crystal & symmetry & method & result \\
\hline
Ag4ZnS3 & #4 & PET-MAD, harmonic, on a structure that the potential relaxed and DFT didn't & upper-to-lower edge frequency ratio of the lowest phonon band gap (machine-learning potential, 1 if no gap) 1; vibrational zero-point energy calculated with a machine learning force field 25.6 meV/atom; MLIP vibrational entropy S_vib at 298 K 347.2 J/(mol K) \\
MnPd14Te & #38 & r²SCAN & E above hull 55 meV/atom; E_coh per atom 4.05 eV/atom; total DOS at the Fermi energy 1.13 per eV per atom; bare Sommerfeld coefficient 42.7 mJ/(mol K²); density ρ 11.31 g/cm^3; energy of formation including the spin-orbit interaction -0.120 eV/atom \\